1. MgBeS2 (I-42d): r²SCAN calculated gap's slope with the logarithm of the volume 2.86 eV, gap's slope with pressure -37.9 meV per GPa, calculated least direct gap's slope with the logarithm of the volume 2.86 eV